Simulation summary

Task: estimate the HSE06 + spin-orbit coupling result for holes in TlC6OF5 [P-1] (remark: The holes are so heavy that they may hop rather than move in bands, which the calculation assumes).
Answer: maximum power factor divided by relaxation time at 300 K 3.7 ×10¹⁰ W/(m K² s), maximum power factor divided by relaxation time at 600 K 3.6 ×10¹⁰ W/(m K² s) and maximum power factor divided by relaxation time at 900 K 3.3 ×10¹⁰ W/(m K² s)

Q: What does r2SCAN give for LiAgS4O14 [P-1]?
A: The electron effective mass is 8.60 m₀.